- Ra2PdO3 (Immm): r²SCAN cell volume V (12 atoms) 226.4 Å³
- TiIn (P4/mmm): HSE unit-cell volume (2 atoms) 37.73 Å³
- MgWPd6 (P4/mmm): r²SCAN unit cell volume 119.9 Å³, number of atoms in the cell 8, volume per atom 14.99 Å³
- CaPt3P (P4mm): DFT-LDA unit-cell volume (Z = 1) 84.41 Å³
- ScGaN2 (P2/m): r²SCAN unit-cell volume 125.2 Å³, number of formula units Z 3
- AgGaHf2O6 (P4/mmm): MACE-MPA-0 (machine-learned potential) volume of the unit cell 138.3 Å³, number of formula units Z 1, volume per atom 13.83 Å³
- AgCu2TaS4 (P-42m): r²SCAN volume of the unit cell (Z = 1) 183.2 Å³
- ThRhSiH (P4/nmm): r²SCAN unit-cell volume (8 atoms) 126.0 Å³
- ThCuPO (P4/nmm): r2SCAN+rVV10 cell volume 124.6 Å³, number of formula units Z 2, volume per atom 15.57 Å³
- In3GaAs4 (P-43m): GGA-PBE volume of the unit cell 224.8 Å³, number of formula units Z 1
- CsCl-type ErAu: AM05 unit cell volume (Z = 1) 43.26 Å³
- LaThPSe3 (P21/m): r2SCAN+rVV10 volume of the unit cell (12 atoms) 295.1 Å³
- Li2CO3 (C2): r2SCAN+rVV10 conventional cell volume 342.0 Å³, number of formula units Z 6
- NdIrSi3H (Cm): r²SCAN cell volume 186.2 Å³, number of formula units Z 2
- TiVO4 (C2/m): r2SCAN+U+rVV10 conventional cell volume (Z = 4) 279.8 Å³
- Zn3CdS4 (P-43m): Stillinger-Weber (force field) conventional cell volume 168.6 Å³, number of formula units Z 1, volume per atom 21.08 Å³